Computed values

We ran r2SCAN+rVV10 on MgAg$_3$Rb$_3$Cl$_8$ in R$\bar{3}$m and found that its cell volume V (hexagonal axes) is 1237 Å³ and its number of formula units Z is 3.

When CuHfSiAs in P4/nmm is calculated with DFT-r2SCAN, the cell volume V is 126.9 Å³ and the number of formula units Z is 2.

When Ga$_3$AlNi$_4$Ca$_2$ in C222 is calculated with MACE-MPA-0 (machine-learned potential), the cell volume V is 340.1 Å³ and the number of formula units Z is 2.

When CdBaO$_2$ in P3$_1$21 is calculated with r2SCAN+U, the cell volume V (12 atoms) is 235.3 Å³.

When Ga$_2$IrBa in R$\bar{3}$m is calculated with SevenNet-0 (machine-learned potential), the cell volume V (hexagonal axes, Z = 3) is 285.8 Å³.

We ran DFT-r2SCAN on CuAsTe in Pnma and found that its cell volume V is 296.9 Å³ and its number of formula units Z is 4.

When InRuBa$_2$O$_6$ in Fm$\bar{3}$m is calculated with DFT-PBEsol (remark: not the ground state), the cell volume V (40 atoms) is 545.8 Å³.

When SnAu$_3$P$_7$ in P2$_1$/m is calculated with DFT-r2SCAN, the cell volume V (Z = 2) is 427.7 Å³ and the volume per atom is 19.44 Å³.

When Pt$_3$VSe$_8$ in P2/m is calculated with PBE+D3(BJ), the cell volume V is 240.5 Å³, the number of formula units Z is 1 and the volume per atom is 20.05 Å³.

We ran DFT-HSE06 on orthorhombic BeSiN$_2$ in Pna2$_1$ and found that its cell volume V is 132.5 Å³ and its number of formula units Z is 4.

We ran DFT (LDA) on zinc-blende CuF and found that its cell volume V is 101.6 Å³ and its number of formula units Z is 4.

We ran DFT-HSE06 on Pd$_3$Hf$_5$ in P4/mmm and found that its cell volume V (Z = 1) is 154.6 Å³.

When WTaS$_2$Te$_2$ in P3m1 is calculated with rVV10, the cell volume V (6 atoms) is 139.5 Å³.

When Pb$_2$Ba$_8$AsP in Amm2 is calculated with DFT-PBE, the cell volume V is 1024 Å³ and the number of atoms in the cell is 24.

When InAu$_2$Pd in F$\bar{4}$3m is calculated with DFT-HSE06, the cell volume V is 280.6 Å³ and the number of formula units Z is 4.

We ran r2SCAN+SOC on SnAgAu in P4/nmm and found that its cell volume V (6 atoms) is 121.2 Å³.